DFT results

## CsCl-type SrCd
r2SCAN results
imaginary dielectric function ε2 (interband only) at 3 eV: 3.8
imaginary dielectric function ε2 (interband only) at 5 eV: 3.0

## monoclinic PuH2CP2O6 in C2/m
r2SCAN results
maximum phonon wavenumber: 3083 cm^-1
frequency of the uppermost LO branch as q → 0: 3083 cm^-1
phonon band centre: 692 cm^-1
Debye temperature θD from the average phonon frequency: 1327 K
widest phononic band gap: 1605 cm^-1
zero-point energy correction: 128.6 meV per atom

## tetragonal Na2MgGeTe4 in I-42m
PET-OMAD-S (machine-learned potential) results
cell volume per atom: 28.5 Å³/atom

## C15H10BrHgI2N3O in P21/m
r²SCAN+rVV10 results
E_f: -0.06 eV/atom

## monoclinic K3NdPm2Te6 in C2/m
r²SCAN+rVV10 results
cell volume per atom: 36.6 Å³/atom

## monoclinic Ag6GaAl5 in C2/m
r2SCAN results
Re εr at 633 nm wavelength: -17
imaginary permittivity ε″ at 633 nm: 19

## Ti5VS10 in P-1
r2SCAN results
calculated band gap: 0.00 eV

## monoclinic Y4AlSeS2 in P2/m
r2SCAN results
Drude plasma frequency: 3.41 eV
rms Fermi velocity ⟨v_F²⟩^(1/2): 5.25 ×10⁵ m/s
resistivity–mean free path product (ρλ): 23.9 ×10⁻¹⁶ Ω m²
ωp,min: 2.93 eV
maximum plasma frequency: 3.92 eV
product of resistivity and electron mean free path along the most favourable axis: 19.6 ×10⁻¹⁶ Ω m²

## (1 1 0)-oriented monoclinic Ag3SnTe3 surface in P21/c
r2SCAN results
remark: perhaps lowered by a distortion
E_surf: 0.07 J/m^2

## orthorhombic Ba(OH)Br in Pnma, interstitial H
r²SCAN with HSE06 band edges results
charge-state transition level (+1/−1) referenced to the VBM: 4.16 eV
charge-state transition level (+1/−1) under the CBM: 1.59 eV

## PbSiO4 in C2221
PBEsol results
Debye temperature ΘD from the average sound velocity: 188.0 K

## tetragonal BaGaBi2 in P4/mmm
r²SCAN+rVV10 results
Ba 5p PDOS per atom integrated over occupied states: 5.9
normalized first moment of the occupied Ba 5p projected density of states about EF: -13.62 eV
Ga 4s PDOS per atom integrated over occupied states: 1.8
normalized first moment of the occupied Ga 4s projected density of states about EF: -5.42 eV
Ga 4p PDOS per atom integrated over occupied states: 1.7
Bi 6s PDOS per atom integrated over occupied states: 1.8